rhombohedral Sr4Pd2Au (R3m, no. 160), ordered R3m structure with 50% unlike-atom pairs; PET-OMat-S (machine-learned potential); energy measured from that of the R-3m ordering with an unlike-pair fraction of 100%: -6.109 meV atom⁻¹